DFT results

HSE predicts that CaTi2WO8 (space group C2/m) has a calculated band gap of 3.42 eV.
r²SCAN gives PbZn3Hg2S5Se (space group Cm) a calculated band gap of 1.03 eV.
r²SCAN gives L12 Mn3Sb (space group Pm-3m) a G of 43.0 GPa, a Young modulus of 107 GPa, a ν of 0.25, a mass density of 7.31 g/cc, a bulk modulus of 70.5 GPa and a universal anisotropy of 0.05.
r²SCAN predicts that Cu2ZnSnSe3S (space group P1) (remark: may be too low, without LO-TO splitting) has a highest lattice vibrational frequency of 316 1/cm.
r2SCAN+rVV10 gives RbCoNpSe3 (space group P21/m) a distance to the convex hull of 31 meV per atom, a cohesive energy (E_coh) of 4.41 eV per atom, a mass density of 5.90 g/cc and a ΔE_f with SOC of -1.254 eV per atom.
CAM-B3LYP predicts that MnBeZn2O4 (space group I-42m) (-2.4% uniaxial strain along [110], other dimensions held) (remark: without LO-TO splitting) has a highest-frequency Γ mode without LO–TO splitting of 692 1/cm.
HSE gives Si3O6S (space group P2_1) a calculated band gap of 3.32 eV.
r²SCAN predicts that SrZn4 (space group Cmcm) has a single-crystal elastic constant C44 of 33.4 GPa, a single-crystal elastic constant C55 of 41.4 GPa and a single-crystal elastic constant C66 of 27.6 GPa.